## monoclinic Pt2Ba6NBr3 (space group C2/m)
r²SCAN+rVV10 results
zz component of the N electric-field-gradient tensor in its principal axis system: 0.60 ×10²¹ V/m²
N quadrupolar asymmetry parameter η_Q: 0.06
magnitude of the N quadrupole coupling constant: 0.295 MHz
highest zero-field quadrupole resonance frequency of the N nuclei: 0.226 MHz

## trigonal Ga2TaTi3N2 (space group P3m1)
r2SCAN results
near-Fermi-level density of states (DOS, window half-width ≈ 0.2 eV): 0.444 states/eV per atom

## tetragonal PtPdRhRu (space group P4mm)
r2SCAN results
C11: 484 GPa
C12: 127 GPa
C13: 186 GPa
C33: 374 GPa
C44: 126 GPa
C66: 104 GPa

## tetragonal ZnNaP (space group P4/nmm), sodium interstitial (Na_i)
r²SCAN with HSE06 band edges results
E(1+/0) - E_VBM: 1.75 eV
E_CBM - E(1+/0): 0.02 eV